First-principles data

With r2SCAN with HSE06 band edges, we obtain for a P-on-Si substitution in AgCuCdSiSe₄ [I4̄] (in the growth that favours it most) an E_f(q = +1, E_F = E_VBM) of 0.77 eV, an E_f(q = 0, E_F = E_VBM) of 1.90 eV and an E_f(q = -1, E_F = E_VBM) of 3.33 eV.

With r2SCAN with HSE06 band edges, we obtain for a La-on-Ca substitution in CaPdP₂O₇ [Imma] (in the growth that favours it most) (remark: further charges may be stable) an E_f(q = +1, E_F = E_VBM) of -0.20 eV.

Calculations on a vacancy on the Lu sublattice in SrLuCuS₃ [Cmcm] (in the growth that favours it most) with r2SCAN with HSE06 band edges yield an E_f(q = -3, E_F = E_VBM) of 4.46 eV.

With r2SCAN with HSE06 band edges, we obtain for O on N's site in Ca3VN3 [Cmcm] (site 8g at 0.19 0.62 0.25, in the growth that favours it most) (remark: further charges may be stable) an E_f(q = 0, E_F = E_VBM) of 0.88 eV.

Calculations on interstitial H in Zr3O3N2 [Cmcm] (in the growth that favours it most) with r2SCAN with HSE06 band edges (remark: further charges may be stable) yield an E_f(q = +1, E_F = E_VBM) of -1.38 eV and an E_f(q = -1, E_F = E_VBM) of 4.22 eV.

With r2SCAN with HSE06 band edges, we obtain for Ge on Cu's site in stannite Cu2CdGeSe4 [I-42m] (in the growth that favours it most) (remark: further charges may be stable) an E_f(q = +3, E_F = E_VBM) of 0.64 eV, an E_f(q = +2, E_F = E_VBM) of 0.66 eV, an E_f(q = +1, E_F = E_VBM) of 0.87 eV and an E_f(q = 0, E_F = E_VBM) of 1.71 eV.

With r2SCAN with HSE06 band edges, we obtain for an O-on-N substitution in ordered Sc₀.₅Al₀.₅N [Pmc2₁] (site 2b at 0.5 0.36 0.1, in the growth that favours it most) an E_f(q = +1, E_F = E_VBM) of -2.54 eV and an E_f(q = -1, E_F = E_VBM) of 5.04 eV.

With r2SCAN with HSE06 band edges, we obtain for O vacancy in AgBiCr2O8 [I-4] (site 8g at 0.12 0.24 0.42, in equilibrium with the phases into which the crystal would decompose) (remark: further charges may be stable; By its imaginary polar vibration the perfect crystal would distort at 0 K, and these numbers are for the undistorted form) an E_f(q = +2, E_F = E_VBM) of -2.33 eV and an E_f(q = +1, E_F = E_VBM) of -0.70 eV.

With r2SCAN with HSE06 band edges, we obtain for a Pb-on-Bi substitution in CaBi₂O₄ [C2/c] (site 8f at 0.08 0.26 0.99, in the growth that favours it most) an E_f(q = 0, E_F = E_VBM) of 1.08 eV and an E_f(q = -1, E_F = E_VBM) of 2.08 eV.

Calculations on H at an interstitial site in zincblende GaP [F4̄3m] (in the growth that favours it most) with r2SCAN with HSE06 band edges yield an E_f(q = +1, E_F = E_VBM) of 1.17 eV and an E_f(q = -1, E_F = E_VBM) of 3.73 eV.

Calculations on Co at an interstitial site in 2H-MoS₂ [P6₃/mmc] (in the growth that favours it most) with r2SCAN+rVV10 with HSE06 band edges yield an E_f(q = +2, E_F = E_VBM) of 0.76 eV, an E_f(q = +1, E_F = E_VBM) of 0.57 eV, an E_f(q = 0, E_F = E_VBM) of 1.16 eV and an E_f(q = -1, E_F = E_VBM) of 2.02 eV.

Calculations on a vacancy on the Te sublattice in antifluorite K₂Te (in the growth that favours it most) with r2SCAN+rVV10 with HSE06 band edges (remark: further charges may be stable) yield an E_f(q = +2, E_F = E_VBM) of -2.53 eV, an E_f(q = +1, E_F = E_VBM) of -1.64 eV and an E_f(q = 0, E_F = E_VBM) of 0.52 eV.

Calculations on Si vacancy in CaGeSiO5 [C2/c] (in the growth that favours it most) with r2SCAN with HSE06 band edges (remark: further charges may be stable) yield an E_f(q = +3, E_F = E_VBM) of 1.69 eV, an E_f(q = +2, E_F = E_VBM) of 2.12 eV, an E_f(q = +1, E_F = E_VBM) of 3.84 eV, an E_f(q = 0, E_F = E_VBM) of 6.17 eV and an E_f(q = -1, E_F = E_VBM) of 8.50 eV.

Calculations on a Sb-on-Sn substitution in Mg₂SnGeP₄ [I4̄] (in the growth that favours it most) with r2SCAN with HSE06 band edges yield an E_f(q = +1, E_F = E_VBM) of -0.06 eV, an E_f(q = 0, E_F = E_VBM) of 1.51 eV and an E_f(q = -1, E_F = E_VBM) of 3.42 eV.

Calculations on a Mg-on-Sc substitution in Ba₃Sc(CO₃)F₇ [Cmcm] (in the growth that favours it most) with r2SCAN with HSE06 band edges yield an E_f(q = 0, E_F = E_VBM) of 1.54 eV and an E_f(q = -1, E_F = E_VBM) of 2.96 eV.

Calculations on interstitial N in CaMg₂N₂ [P3̄m1] (in the growth that favours it most) with r2SCAN with HSE06 band edges yield an E_f(q = -3, E_F = E_VBM) of 11.43 eV.

Calculations on a Co-on-Bi substitution in Ag₃BiO₃ [I4₁] (site 8b at 0.1 0.78 0.63, in equilibrium with the phases into which the crystal would decompose) with r2SCAN with HSE06 band edges (remark: further charges may be stable) yield an E_f(q = +2, E_F = E_VBM) of 2.52 eV, an E_f(q = +1, E_F = E_VBM) of 1.57 eV, an E_f(q = 0, E_F = E_VBM) of 1.91 eV, an E_f(q = -1, E_F = E_VBM) of 3.30 eV, an E_f(q = -2, E_F = E_VBM) of 6.13 eV and an E_f(q = -3, E_F = E_VBM) of 8.25 eV.

With r2SCAN with HSE06 band edges, we obtain for S on Se's site in ternary skutterudite Rh2Ge3Se3 [R-3] (site 18f at 0.02 0.19 0.33, in the growth that favours it most) an E_f(q = 0, E_F = E_VBM) of 0.12 eV.

With r2SCAN with HSE06 band edges, we obtain for an Al-on-N antisite defect in zincblende AlN (in the growth that favours it most) (remark: further charges may be stable) an E_f(q = +2, E_F = E_VBM) of 1.90 eV, an E_f(q = +1, E_F = E_VBM) of 5.38 eV, an E_f(q = 0, E_F = E_VBM) of 9.25 eV, an E_f(q = -1, E_F = E_VBM) of 13.11 eV and an E_f(q = -2, E_F = E_VBM) of 18.08 eV.

With r2SCAN with HSE06 band edges, we obtain for a Mn-on-Zn substitution in tetragonal Sr₂ZnMoO₆ (in the growth that favours it most) an E_f(q = -1, E_F = E_VBM) of 4.54 eV.

With r2SCAN+rVV10 with HSE06 band edges, we obtain for P vacancy in wurtzite InP [P63mc] (in the growth that favours it most) (remark: further charges may be stable) an E_f(q = +3, E_F = E_VBM) of 1.42 eV, an E_f(q = +2, E_F = E_VBM) of 1.51 eV, an E_f(q = +1, E_F = E_VBM) of 1.33 eV, an E_f(q = 0, E_F = E_VBM) of 2.27 eV, an E_f(q = -1, E_F = E_VBM) of 3.14 eV and an E_f(q = -2, E_F = E_VBM) of 4.85 eV.

Calculations on a Te-on-Hg antisite defect in ordered Hg₀.₂₅Cd₀.₇₅Te [P4̄3m] (in the growth that favours it most) with r2SCAN+rVV10 with HSE06 band edges yield an E_f(q = +2, E_F = E_VBM) of 1.01 eV, an E_f(q = +1, E_F = E_VBM) of 1.15 eV, an E_f(q = 0, E_F = E_VBM) of 1.51 eV, an E_f(q = -1, E_F = E_VBM) of 2.68 eV and an E_f(q = -2, E_F = E_VBM) of 3.88 eV.

Calculations on an Al-on-Ga substitution in Ga₂O₃ [Pbcn] (in the growth that favours it most) with r2SCAN with HSE06 band edges yield an E_f(q = +2, E_F = E_VBM) of -1.20 eV.

Calculations on interstitial Mg in ordered MgTe₀.₅Se₀.₅ [P3m1] (in the growth that favours it most) with r2SCAN+rVV10 with HSE06 band edges (remark: further charges may be stable) yield an E_f(q = +2, E_F = E_VBM) of -2.11 eV.

Calculations on a vacancy on the Zn sublattice in BaZnAsF [P4/nmm] (in the growth that favours it most) with r2SCAN with HSE06 band edges yield an E_f(q = +2, E_F = E_VBM) of 2.04 eV, an E_f(q = 0, E_F = E_VBM) of 1.78 eV, an E_f(q = -1, E_F = E_VBM) of 1.86 eV and an E_f(q = -2, E_F = E_VBM) of 2.01 eV.

With r2SCAN with HSE06 band edges, we obtain for interstitial Bi in kyawthuite (BiSbO₄) [C2/c] (in the growth that favours it most) (remark: further charges may be stable) an E_f(q = +5, E_F = E_VBM) of -4.66 eV, an E_f(q = +4, E_F = E_VBM) of -3.85 eV, an E_f(q = +3, E_F = E_VBM) of -3.80 eV, an E_f(q = +2, E_F = E_VBM) of -0.59 eV and an E_f(q = +1, E_F = E_VBM) of 2.66 eV.

With r2SCAN with HSE06 band edges, we obtain for interstitial Se in MgBeSe₂ [I4̄2d] (in the growth that favours it most) (remark: further charges may be stable) an E_f(q = +2, E_F = E_VBM) of 1.08 eV, an E_f(q = 0, E_F = E_VBM) of 1.98 eV, an E_f(q = -1, E_F = E_VBM) of 5.19 eV and an E_f(q = -2, E_F = E_VBM) of 8.70 eV.

Calculations on a S-on-Pb antisite defect in B1 PbS (in the growth that favours it most) with r2SCAN+rVV10 with HSE06 band edges (remark: further charges may be stable) yield an E_f(q = +2, E_F = E_VBM) of 1.83 eV, an E_f(q = +1, E_F = E_VBM) of 1.49 eV and an E_f(q = 0, E_F = E_VBM) of 1.36 eV.

With r2SCAN with HSE06 band edges, we obtain for a vacancy on the Ba sublattice in Ba₄Ga₂O₇ [P2₁/c] (site 4e at 0.25 0.55 0.79, in the growth that favours it most) an E_f(q = +2, E_F = E_VBM) of 2.40 eV, an E_f(q = +1, E_F = E_VBM) of 2.58 eV, an E_f(q = -1, E_F = E_VBM) of 4.01 eV and an E_f(q = -2, E_F = E_VBM) of 5.40 eV.

Calculations on V vacancy in BaAg2MgV2O8 [P-3] (in equilibrium with the phases into which the crystal would decompose) with r2SCAN with HSE06 band edges yield an E_f(q = 0, E_F = E_VBM) of 5.42 eV, an E_f(q = -1, E_F = E_VBM) of 7.39 eV, an E_f(q = -2, E_F = E_VBM) of 9.62 eV, an E_f(q = -3, E_F = E_VBM) of 12.01 eV, an E_f(q = -4, E_F = E_VBM) of 14.96 eV and an E_f(q = -5, E_F = E_VBM) of 18.96 eV.

With r2SCAN with HSE06 band edges, we obtain for interstitial Co in MgCoBO₄ [Pnma] (in the growth that favours it most) an E_f(q = +2, E_F = E_VBM) of -0.08 eV, an E_f(q = +1, E_F = E_VBM) of 2.34 eV, an E_f(q = 0, E_F = E_VBM) of 5.14 eV and an E_f(q = -1, E_F = E_VBM) of 9.30 eV.

With r2SCAN with HSE06 band edges, we obtain for H at an interstitial site in Ba₄MgSi₂N₆ [Fddd] (in the growth that favours it most) an E_f(q = +1, E_F = E_VBM) of -0.61 eV and an E_f(q = -1, E_F = E_VBM) of 2.31 eV.